Calculated properties

| Compound | Space group | Theory | Phonon energy ħω below which 50% of the resistivity ρ(77 K) arises [meV] |
|---|---|---|---|
| Ti3Ni4Zn | R-3m | r²SCAN | 8.9 |
| BaSr2Ga2Ge2 | Immm | r²SCAN | 9.1 |
| La5PtSe4 | I4/mmm | r²SCAN | 7.4 |
| Zn15Ga | P-6m2 | r²SCAN | 6.0 |